DFT results

Arsenic at the aluminum position (AsAl) in melt-quenched amorphous AlN (averaged over sites) was studied in HSE06 (remark: this method missed its lab check in oxides; a learned potential made the glass; only 3 of 6 sites gave a value), where its Et − EV, vertical transition 0 → +1 equals 0.61 eV and its vertical transition level (0 → +1), depth below the conduction band minimum equals 2.99 eV.
Within r²SCAN, Au7Pd5Ba in Imm2, #44 is found to have an E_form of -0.3 eV per atom.
Ru3VSi2 in P4/mmm, #123 was studied in r²SCAN, where its V atomic magnetic moment μ(V) equals 1.11 μ_B.
A self-trapped hole in Ge5Si11 in Cm was studied in r²SCAN (remark: no self-trapped carrier was found), where its EST equals 0.00 eV.
Within r²SCAN, AuSrF4 in I4/mcm, #140 is found to have an energy above the convex hull of 56 meV atom⁻¹, a cohesive energy of 4.09 eV per atom, a mass per unit volume of 6.30 g/cc and a formation energy per atom including spin-orbit coupling of -2.633 eV per atom.
Within rev-vdW-DF2, Ga2Mg2Se3Te2 in P-3m1, #164 is found to have a lowest optical-branch frequency at the BZ center (negative for an imaginary mode) of 28.06 cm⁻¹, an isotropic average of the lattice thermal conductivity tensor at room temperature of 2.884 W m⁻¹ K⁻¹, a phonon thermal conductivity κph in the plane normal to c at room temperature of 3.987 W m⁻¹ K⁻¹, a c-axis κ_lat at room temperature of 0.677 W m⁻¹ K⁻¹ and a lattice thermal conductivity (κxx + κyy + κzz)/3 at room temperature with one isotope per element of 2.942 W m⁻¹ K⁻¹.
Within HSE06, HfScAgS4 in Imma, #74 is found to have a theoretical VBM–CBM gap of 1.6 eV.
Within r2SCAN+rVV10, the hexagonal V2AlC(0001)/rhombohedral InF3(0001) interface (remark: this method failed a lab check: work of separation) is found to have an interfacial work of separation of 2.44 J m⁻².